Simulation summary

## Ti<sub>4</sub>SiC<sub>2</sub>N<sub>3</sub> (space group No. 160)
GFN1-xTB (tight binding) results
volume per atom: 9 Å^3/atom

## Mo<sub>5</sub>N<sub>6</sub> (space group No. 182)
r2SCAN+rVV10 results
net spin moment: 0.0 μ_B/atom

## Al<sub>2</sub>MnTi<sub>5</sub> (space group No. 139)
r2SCAN results
interband ε<sub>2</sub> at 3 eV: 16
interband ε<sub>2</sub> at 5 eV: 6.1

## AlInCu<sub>2</sub>Se<sub>3</sub>S (space group No. 1)
HSE06 + SOC results
intrinsic Seebeck coefficient along the direction of highest electrical conductivity at 900 K: -584 μV/K
thermopower S at 900 K (undoped, direction of second-highest electrical conductivity): -599 μV/K
intrinsic Seebeck coefficient along the least conductive principal axis at 900 K: -594 μV/K